r²SCAN+U+rVV10 run on YNiO(PO4) [P-1] finished: density = 4.55 g/cm3
r²SCAN+rVV10 run on amorphous 31.9Y2O3·29.8HfO2·28.4SiO2·9.9La2O3 (remark: a learned potential made the glass) finished: density = 5.765 g/cm3, elastic modulus = 101.700 GPa, average coordination number of the cations = 5.942, average distance between bonded atoms = 2.204 angstrom, ΔE_f = -3.654 eV atom⁻¹
MS2 run on Li9Sc26Ru18 [Cm] finished: density = 5.16 g/cm3, density of states at the Fermi level = 0.55 per eV per atom
r²SCAN run on MnSb2O6 [P-31m] finished: density = 5.99 g/cm3, signed distance to the hull of all other phases (positive above) = 42 meV/atom, cohesive energy = 4.47 eV atom⁻¹
r²SCAN run on HfTaPS [Imm2] finished: density = 10.67 g/cm3, signed distance to the hull of all other phases (positive above) = 57 meV/atom, cohesive energy = 6.47 eV atom⁻¹, density of states at the Fermi level = 0.03 per eV per atom
r²SCAN+rVV10 run on amorphous Ge31Sb7Se62 (remark: a learned potential made the glass) finished: density = 4.41 g/cm3
r²SCAN+rVV10 run on amorphous 72.2TiO2·18.3La2O3·9.5SiO2 (remark: a learned potential made the glass) finished: density = 4.638 g/cm3, elastic modulus = 99.563 GPa, average coordination number of the cations = 5.971, average distance between bonded atoms = 2.138 angstrom, ΔE_f = -3.472 eV atom⁻¹
r²SCAN+rVV10 run on amorphous 64.9SiO2·22.3Al2O3·12.8B2O3 (remark: a learned potential made the glass) finished: density = 2.401 g/cm3, elastic modulus = 74.855 GPa, average coordination number of the cations = 3.895, average distance between bonded atoms = 1.641 angstrom, ΔE_f = -2.930 eV atom⁻¹
r²SCAN run on Sr4MgGa [C2/c] finished: density = 2.93 g/cm3
GGA-PBEsol run on Au2AgSn3In2 [P-4m2] finished: density = 10.34 g/cm3, mean distance to the closest neighbouring atom = 3.050 angstrom, a = 4.559 angstrom, c = 8.406 angstrom, average distance from the Sn site to its 12 nearest neighbors = 3.166 angstrom
r²SCAN+U run on Ra2CePtO6 [Fm-3m] finished: density = 9.49 g/cm3, signed distance to the hull of all other phases (positive above) = -52 meV/atom
r²SCAN run on BiPtTe [P213] finished: density = 11.62 g/cm3, signed distance to the hull of all other phases (positive above) = -7 meV/atom, cohesive energy = 3.78 eV atom⁻¹, density of states at the Fermi level = 0.47 per eV per atom; vs expt.: BiPtTe (maslovite, Pa-3): density 11.81 g/cm³ (calculated from X-ray cell)
GGA-PBEsol run on KRbNaHoF6 [P4/nmm] finished: density = 4.000 g/cm3, mean distance to the closest neighbouring atom = 2.278 angstrom, a = 6.196 angstrom, c = 9.225 angstrom
r²SCAN+rVV10 run on InAs finished: density = 5.60 g/cm3, cohesive energy = 3.21 eV atom⁻¹; vs expt.: density 5.7 g/cm³ (zincblende, 298 K), cohesive energy 2.85 eV per atom (zinc blende)
r²SCAN+rVV10 run on amorphous 90.1HfO2·9.9Al2O3 (remark: a learned potential made the glass) finished: density = 8.685 g/cm3, elastic modulus = 156 GPa, average coordination number of the cations = 6.14, average distance between bonded atoms = 2.073 angstrom, ΔE_f = -3.65 eV atom⁻¹
r²SCAN run on LaYRu4 [R3m] finished: density = 9.52 g/cm3